In$_2$Ga$_3$As$_3$S$_3$ (Pmm2) by r²SCAN+rVV10 → lattice vibrational entropy at 50 K 52 J/(mol K), lattice vibrational entropy at 100 K 133 J/(mol K), lattice vibrational entropy at 200 K 270 J/(mol K), lattice vibrational entropy at 298 K 366 J/(mol K), lattice vibrational entropy at 600 K 550 J/(mol K), lattice vibrational entropy at 1000 K 689 J/(mol K)
Ta$_2$RuV$_2$N$_5$ (P3m1) by PBEsol+DMFT → Sommerfeld constant 12.20 mJ/(mol K²)
Tl$_3$V$_5$O$_{14}$ (P31m) by r2SCAN → lattice vibrational entropy at 50 K 110 J/(mol K), lattice vibrational entropy at 100 K 231 J/(mol K), lattice vibrational entropy at 200 K 427 J/(mol K), lattice vibrational entropy at 298 K 581 J/(mol K), lattice vibrational entropy at 600 K 904 J/(mol K), lattice vibrational entropy at 1000 K 1168 J/(mol K)
Mg$_2$Co$_2$Ga (Immm) by PBEsol+DMFT → Sommerfeld constant 25.160 mJ/(mol K²)